Simulation summary

r²SCAN predicts that orthorhombic Sr4CuNiO6 (Cmcm, orthorhombic) has a net moment per formula unit of 0.00 μB.